Calculated properties

Task: estimate the r²SCAN+rVV10 shifted to the HSE06 gap result for C15H15ClCuN3 (Cmc21, No. 36).
Answer: refractive index at 589 nm (along a) 1.80, refractive index at 589 nm (along b) 1.80 and refractive index at 589 nm (along c) 1.82

Q: What does r²SCAN+U+rVV10 shifted to the HSE06 gap give for Mn5VO12 (C2/m)?
A: The refractive index at 589 nm (perpendicular to the ab plane) is 2.15, the refractive index at 589 nm (along a) is 2.76 and the refractive index at 589 nm (along b) is 2.77.

Task: estimate the r²SCAN shifted to the HSE06 gap result for Ba3PuZr2O9 (P-3m1).
Answer: refractive index at 589 nm (across c) 1.99 and refractive index at 589 nm (along c) 2.01

Task: estimate the r²SCAN shifted to the HSE06 gap result for Zr2TiO6 (P42/mnm, No. 136).
Answer: refractive index at 589 nm (across c) 2.20 and refractive index at 589 nm (along c) 2.32

Task: estimate the r²SCAN+rVV10 shifted to the HSE06 gap result for Tb(NO3)3 (P21/c, No. 14).
Answer: refractive index at 589 nm (along b) 1.67, refractive index at 589 nm (at 35° from a) 1.69 and refractive index at 589 nm (at 38° from c) 1.80

Q: What does r²SCAN shifted to the HSE06 gap give for ε-Tm2S3?
A: The refractive index at 589 nm (across c) is 2.47 and the refractive index at 589 nm (along c) is 2.44.

Task: estimate the r²SCAN+rVV10 shifted to the HSE06 gap result for KLi2AcAs2 (P-3m1, No. 164).
Answer: refractive index at 589 nm (across c) 3.87 and refractive index at 589 nm (along c) 4.14

Task: estimate the r²SCAN shifted to the HSE06 gap result for RaTiF6 (R-3m, No. 166).
Answer: refractive index at 589 nm (across c) 1.60 and refractive index at 589 nm (along c) 1.62